Task: estimate the BEEF-vdW result for Pt substituting for Rh (site 2 of 4) in Ca3Rh8In (R3m) (1 in 32) (remark: doubtful: it includes the strain energy of another functional's geometry).
Answer: substitutional energy -0.9 eV

Q: What does optPBE-vdW give for a P-on-O substitution (P(O)) (2-fold site) in copper(II) metasilicate (CuSiO₃) (Pmma, no. 51) (1 in every 18 substituted) (remark: not the ground state; doubtful: it includes the strain energy of another functional's geometry)?
A: The substitutional energy is 5.7 eV.